{"formula": "RuFeTi₂", "sg": "P4/mmm, No. 123", "xc": "r2SCAN", "unit cell volume (Z = 1) [Å³]": 54.96}
{"formula": "γ′-AlNi₃", "sg": "Pm3̄m, No. 221", "xc": "HSEsol", "unit cell volume [Å³]": 43.12, "number of atoms in the cell": 4, "volume per atom [Å³]": 10.78}
{"formula": "ordered Ta₀.₅Nb₀.₅W", "sg": "P4mm, No. 99", "xc": "PBEsol", "unit cell volume [Å³]": 66.07, "number of atoms in the cell": 4, "volume per atom [Å³]": 16.52}
{"formula": "Al₂In₃N₄As", "sg": "R3m, No. 160", "xc": "PBEsol", "unit cell volume (hexagonal axes, 30 atoms) [Å³]": 466.7}
{"formula": "Y₂GdH₄", "sg": "R3̄m, No. 166", "xc": "r2SCAN", "conventional cell volume (hexagonal axes) [Å³]": 630.8, "number of formula units Z": 6, "volume per atom [Å³]": 15.02}
{"formula": "Sc₂AgLiSe₄", "sg": "I4̄, No. 82", "xc": "HSE06", "cell volume V (Z = 2) [Å³]": 434.7, "volume per atom [Å³]": 27.17}
{"formula": "Co₄As₃P", "sg": "Pm, No. 6", "xc": "r2SCAN", "unit-cell volume [Å³]": 101.9, "number of formula units Z": 1}
{"formula": "GeSb₃", "sg": "R3̄m, No. 166", "xc": "optB86b-vdW", "cell volume V (hexagonal axes) [Å³]": 682.8, "number of formula units Z": 6}
{"formula": "MgLa2TiO6", "sg": "R-3", "xc": "mBEEF", "cell volume (hexagonal axes) [Å³]": 365.2, "number of formula units Z": 3}
{"formula": "Ga₃RuLa", "sg": "I4mm, No. 107", "xc": "r2SCAN", "unit cell volume [Å³]": 197.4, "number of atoms in the cell": 10}
{"formula": "Y3Ru2In", "sg": "P4/mmm", "xc": "HSE12s+SOC", "unit-cell volume (Z = 1) [Å³]": 130.9}
{"formula": "TiSnSe", "sg": "P3m1", "xc": "MACE-MPA-0 (machine-learned potential)", "cell volume [Å³]": 64.83, "number of atoms in the cell": 3}
{"formula": "CH₆F₆N₃Sb", "sg": "R3̄m, No. 166", "xc": "rVV10", "unit cell volume (hexagonal axes) [Å³]": 1032, "number of formula units Z": 6, "volume per atom [Å³]": 10.12}
{"formula": "TaGe", "sg": "Fdd2, No. 43", "xc": "HSE06", "conventional cell volume [Å³]": 283.7, "number of formula units Z": 8, "volume per atom [Å³]": 17.73}
{"formula": "D019 TiCo3", "sg": "P63/mmc", "xc": "MACE-MPA-0 (machine-learned potential)", "unit cell volume [Å³]": 94.08, "number of formula units Z": 2, "volume per atom [Å³]": 11.76}
{"formula": "A-type Y₂O₃", "xc": "WC", "volume of the unit cell (5 atoms) [Å³]": 66.34, "volume per atom [Å³]": 13.27}
{"formula": "Ca₆SiGeO₂", "sg": "Fm3̄m, No. 225", "xc": "LDA", "unit-cell volume [Å³]": 779.8, "number of formula units Z": 4}
{"formula": "CsGeH", "sg": "P2₁/m, No. 11", "xc": "r2SCAN", "unit cell volume (6 atoms) [Å³]": 169.7, "volume per atom [Å³]": 28.29}
{"formula": "Mn₂PtNi₅La₄Si₈", "sg": "I4̄2m, No. 121", "xc": "HSE06", "volume of the conventional unit cell (40 atoms) [Å³]": 677.2, "volume per atom [Å³]": 16.93}
{"formula": "MoWY₂Si₂C", "sg": "Cm, No. 8", "xc": "SevenNet-0 (machine-learned potential)", "unit cell volume [Å³]": 247.2, "number of formula units Z": 2, "volume per atom [Å³]": 17.66}
{"formula": "Na₂KB₃O₆", "sg": "Cc, No. 9", "xc": "r2SCAN", "volume of the conventional unit cell (Z = 4) [Å³]": 575.5}
{"formula": "PtMn₂Fe", "sg": "Pmmm, No. 47", "xc": "PBEsol", "remark": "not the ground state; doubtful", "unit cell volume (4 atoms) [Å³]": 46.66}
{"formula": "AgYTe₂", "sg": "P4̄2₁m, No. 113", "xc": "r²SCAN+rVV10", "unit cell volume [Å³]": 235.0, "number of formula units Z": 2}
{"formula": "TiScSbO₆", "sg": "P4₂nm, No. 102", "xc": "r²SCAN+rVV10", "cell volume V (18 atoms) [Å³]": 202.9}